Calculated properties

In experiments on TiO2 (P42/mnm), the C33 is 483.95 GPa (rutile, single crystal, 298 K), the C44 is 126 GPa (rutile, single crystal, 298 K) and the C66 is 194.77 GPa (rutile, single crystal, 298 K). At the BLYP level, rutile TiO2 (space group P42/mnm) shows an elastic stiffness coefficient c33 of 457 GPa, an elastic stiffness coefficient c44 of 113 GPa and an elastic stiffness coefficient c66 of 201 GPa. At the r2SCAN level, Sc3RhGa3Ge2 (space group P-62m) shows a scandium electric field gradient (Vzz) of 1.25 ×10²¹ V/m², a (Vxx − Vyy)/Vzz at the Sc site of 0.26, a modulus of the scandium nuclear quadrupole coupling e²Qq/h of 6.67 MHz, a highest NQR transition frequency for Sc of 1.42 MHz, a rhodium electric field gradient (Vzz) of 3.30 ×10²¹ V/m² and a (Vxx − Vyy)/Vzz at the Rh site of 0.00. At the r2SCAN level, monoclinic AuYZn11 (space group C2/m, No. 12) shows a K0 of 100 GPa. According to r2SCAN, orthorhombic CuPd2Sn (space group Pmma, No. 51) has an absorption cross section per unit volume of a small sphere in water from 400 to 700 nm of 20 μm²/μm³ and an absorption cross section per unit volume of a small sphere in water from 700 to 1350 nm of 5.0 μm²/μm³. At the r2SCAN level, TaRhPtPd (space group I-4m2) shows an atomic volume of 15.1 A^3/atom. At the r2SCAN level, a (001)-oriented surface of monoclinic Ca2O2S2Sn (space group C2/m, No. 12) (top layer S, then Ca, from the bulk band edges) shows a surface EA of 2.35 eV. According to r2SCAN, from the optical spectrum, rhombohedral CuGePSe (space group R3m, No. 160) has a Drude plasma frequency of 1.51 eV. At the r2SCAN level, BaMgRhGa2 (space group P4/mmm) shows an average net Bader charge per Ba atom of 1.01 e, an average net Bader charge per Mg atom of 1.32 e, an average net Bader charge per Rh atom of -2.06 e and an average net Bader charge per Ga atom of -0.14 e. At the r2SCAN+rVV10 level, tetragonal CuInSe4Si (space group I-4, No. 82) shows a dE_g/dP of 66.3 meV/GPa, a calculated change in band gap per unit volumetric strain of -2.78 eV, a calculated direct-gap volume deformation potential aV of -2.78 eV and a modulus of hydrostatic compression of 42.0 GPa. At the LDA level, triclinic AsBrS (space group P-1, No. 2) (P = 2 GPa) (remark: without LO-TO splitting) shows a maximum zone-center phonon frequency (no LO-TO splitting) of 345 cm-1. At the r2SCAN + spin-orbit coupling level, orthorhombic AsBaMgPSr (space group Cmc2_1, No. 36) shows a Seebeck tensor component Saa at 600 K without doping of -537 uV/K, a Seebeck tensor component Saa at 900 K without doping of -404 uV/K, a Seebeck tensor component Sbb at 600 K without doping of -348 uV/K, a Seebeck tensor component Sbb at 900 K without doping of -249 uV/K and an intrinsic Seebeck coefficient along the c axis at 900 K of -36 uV/K. At the SevenNet-0 (machine-learned potential) level, stannite-type CuInMn2Se4 (space group I-42m, No. 121) ((001) biaxial strain, ε = -1.5%) shows a lowest zone-center optical phonon frequency (negative if imaginary) of 51.35 cm-1. At the r2SCAN level, tetragonal AlNi3Si4Y2 (space group P-4m2, No. 115) shows a DOS at EF of 0.31 per eV per atom. According to r2SCAN, monoclinic Au4GdY3 (space group Pm, No. 6) has a ρλ along the worst axis of 30.6 ×10⁻¹⁶ Ω m². According to r2SCAN, Ta3Cr8Ga (space group P3m1) has an elastic tensor component C11 of 378 GPa, an elastic tensor component C12 of 180 GPa, an elastic tensor component C13 of 172 GPa, an elastic tensor component C33 of 389 GPa, an elastic tensor component C44 of 76.5 GPa and an elastic tensor component C14 of 2.6 GPa. According to r2SCAN+rVV10, a-La0.52Al0.48O1.13N0.25 (remark: a learned potential made the glass; this method failed its lab check; its conductivities tend to be low) has an Allen-Feldman thermal conductivity at 100 K of 0.371 W/m·K, an Allen-Feldman thermal conductivity at 150 K of 0.516 W/m·K, an Allen-Feldman thermal conductivity at 200 K of 0.620 W/m·K, an Allen-Feldman thermal conductivity at 250 K of 0.692 W/m·K, an Allen-Feldman thermal conductivity at 400 K of 0.805 W/m·K and an Allen-Feldman thermal conductivity at 500 K of 0.840 W/m·K. According to r2SCAN, orthorhombic bismuth(III) selenide has a distance from Se to its farthest first-shell neighbor of 3.212 angstrom. At the r2SCAN+rVV10 level, monoclinic Ba5SrTe6 (space group C2/m, No. 12) shows a dE_g/dP of -62.0 meV/GPa, a calculated change in band gap per unit volumetric strain of 2.05 eV and a modulus of hydrostatic compression of 33.0 GPa. At the r2SCAN level, NaLuS2 (space group R-3m) (at 300 K) shows an a-axis lattice thermal conductivity of 5.7 W/m·K, a b-axis lattice thermal conductivity of 5.7 W/m·K and a lattice part of the thermal conductivity along c of 2.4 W/m·K. According to HSE06, orthorhombic Ni3Si4Ti2 (space group Cmce, No. 64) (remark: doubtful: it includes the strain energy of another functional's geometry) has a heat of formation of -0.74 eV per atom. At the r2SCAN level, monoclinic MnS4Sc2 (space group C2/m, No. 12) (calculated at 300 K) shows a lattice thermal conductivity along the a axis within a single 100 nm grain of 1.7 W/m·K, an intragrain lattice thermal conductivity along b for a grain size of 100 nm of 3.7 W/m·K and a phonon thermal conductivity in the c direction inside one 100 nm grain of 2.4 W/m·K. At the LDA level, orthorhombic CoGe2IrTa2 (space group Pmc2_1, No. 26) ((100) biaxial strain, ε = +2.4%) (remark: doubtful: the average over energy may be far from the value at the Fermi level itself, and can even change the other way) shows a density of states within about 0.4 eV of the Fermi energy of 0.461 states/eV per atom. At the PBEsol level, o-lithium tetrahydroborate shows a lattice constant a of 7.273 angstrom, a b of 4.298 angstrom and a unit cell dimension c of 6.450 angstrom. At the the RPA on formation and cohesion (on r2SCAN's orbitals) level, orthorhombic ordered Zr0.25Ti0.75N (space group Cmmm, No. 65) (remark: from hcp Zr and hcp Ti) shows an ACFDT-RPA formation energy of -1.75 eV per atom. At the PET-OMAD-S (machine-learned potential) level, monoclinic ordered Bi2PSe1.5S0.5 (space group Cm, No. 8) shows a VRH shear modulus G of 19.26 GPa, a Young's modulus E in the Hill approximation of 49.49 GPa, a highest Gamma-point phonon wavenumber of the calculated cell of 410.8 cm-1, a Poisson's ratio νH in the Hill approximation of 0.284, a longitudinal acoustic velocity (polycrystalline average) of 2.896 km s⁻¹ and a transverse sound velocity vt of the polycrystalline aggregate of 1.589 km s⁻¹. According to r2SCAN, monoclinic HO6RbV2 (space group C2/c, No. 15) has a rubidium electric field gradient (Vzz) of -4.85 ×10²¹ V/m², a (Vxx − Vyy)/Vzz at the Rb site of 0.80, a modulus of the rubidium nuclear quadrupole coupling e²Qq/h of 15.7 MHz, a highest NQR transition frequency for Rb of 8.62 MHz, a vanadium electric field gradient (Vzz) of -3.87 ×10²¹ V/m² and a (Vxx − Vyy)/Vzz at the V site of 0.40. At the DD-RSH-CAM level, an oxygen-site vacancy (V_O) in cristobalite-type boron phosphate shows a transition level ε(2+/+) measured from the VBM of 4.10 eV, a transition level ε(2+/+) measured down from the CBM of 8.32 eV, a transition level ε(+/0) measured from the VBM of 4.76 eV and a donor ionization energy (+/0) of 7.66 eV. At the r2SCAN level, monoclinic ordered K0.5Na0.5TlI2 (space group P2/m, No. 10) (+3% [100] uniaxial strain, lateral dimensions fixed) shows a calculated energy band gap of 3.26 eV. At the r2SCAN level, cubic Li3NbO4 (lithium orthoniobate) (space group I-43m, No. 217) shows a mean vibrational wavenumber of the Li sublattice of 353 cm-1, a mean vibrational wavenumber of the Nb sublattice of 257 cm-1 and a mean vibrational wavenumber of the O sublattice of 433 cm-1. At the r2SCAN level, tetragonal Co2IrZr5 (space group I4/mcm, No. 140) shows a net magnetization of 0.00 μB per atom. At the r2SCAN level, Sc2Ga4O9 (space group P63/mcm) shows a net magnetization of 0.00 μB per atom. According to r2SCAN, Ca2YAg2 (space group P4/mbm) has a ρλ along the worst axis of 41.6 ×10⁻¹⁶ Ω m².